DFT results

compound & space group & case & functional & result \\
\hline
monoclinic ZnAu$_{2}$F$_{8}$ & P2$_{1}$/c & CB electrons & r2SCAN+SOC & thermoelectric power at 600 K and a carrier density of 1e+18 cm⁻³ -746 μV K⁻¹; thermoelectric power at 600 K and a carrier density of 1e+19 cm⁻³ -547 μV K⁻¹; thermoelectric power at 600 K and a carrier density of 1e+20 cm⁻³ -350 μV K⁻¹; thermoelectric power at 600 K and a carrier density of 1e+21 cm⁻³ -156 μV K⁻¹ \\
SrMnO2 & Pna21 & (110) surface & r²SCAN & specific surface energy 0.8 J m-2 \\
cubic NbFe$_{2}$In & Fm$\bar{3}$m & (110) slab, 8.6 Å thin film & r²SCAN & net magnetic moment μ 1.1 μB per atom \\
In$_{0.5}$Ga$_{0.5}$P/AlAs$_{0.8125}$P$_{0.1875}$ heterostructure, (001) orientation, at the in-plane lattice constant of GaAs & - & - & HSE06+SOC & conduction band discontinuity ΔE$_{c}$ (positive if higher in AlAs$_{0.8125}$P$_{0.1875}$) -0.133 eV; valence band discontinuity ΔE$_{v}$ (positive if higher in In$_{0.5}$Ga$_{0.5}$P) 0.153 eV; calculated band gap of In$_{0.5}$Ga$_{0.5}$P 1.940 eV; calculated band gap of AlAs$_{0.8125}$P$_{0.1875}$ 1.959 eV \\
orthorhombic Zn$_{3}$Ag & Cmmm & - & GGA-PBEsol & minimum optical phonon frequency ω$_{min}$ at the Γ point (imaginary modes negative) 72.18 cm⁻¹ \\
tetragonal ScPd$_{5}$Ga & P4/mmm & - & r²SCAN & L* 80; CIELAB a* -2; b* -3; CIELAB chroma 3 \\
La3CBi & Pm-3m & - & r2SCAN+rVV10 & optical absorption per unit volume of a small spherical particle in water between 400 and 700 nm 13 μm²/μm³; optical absorption per unit volume of a small spherical particle in water between 700 and 1350 nm 12 μm²/μm³ \\
hexagonal Laves phase ZrAl$_{2}$ & - & - & r²SCAN & dν/dP of the highest-wavenumber mode 5.9 cm-1/GPa; Grüneisen constant of the highest-frequency vibration 1.49; lowest mode Grüneisen parameter γ$_{i}$, excluding modes below 50 cm-1 1.19; bulk modulus of elasticity 121 GPa \\
orthorhombic Ag$_{3}$Au$_{8}$In$_{2}$ & Cmmm & - & r²SCAN & E$_{f}$ -0.1 eV atom⁻¹ \\
trigonal HfNiAuAl & P$\bar{3}$m1 & neutral point defect Vac$_{Al}$ (next to 6 Ni), 32 atoms per supercell & r²SCAN & avg. 1NN radial relaxation around the defect (+ outward, − inward) 0.058 Å; largest atomic shift in the host crystal 0.058 Å \\
rhombohedral YNi$_{4}$P$_{2}$ & R$\bar{3}$m & - & r²SCAN & yttrium 4d occupation number per atom 2.3; occupied Y 4d band centre relative to E$_{F}$ -3.01 eV; nickel 3d occupation number per atom 8.9; occupied Ni 3d band centre relative to E$_{F}$ -2.16 eV; phosphorus 3p occupation number per atom 3.9; occupied P 3p band centre relative to E$_{F}$ -5.03 eV \\
monoclinic Tl$_{3}$OsBr$_{2}$Cl$_{6}$ & C2/m & - & r2SCAN+rVV10 & average Tl Bader charge 0.76 e; average Os Bader charge 1.65 e; average Br Bader charge -0.63 e; average Cl Bader charge -0.44 e \\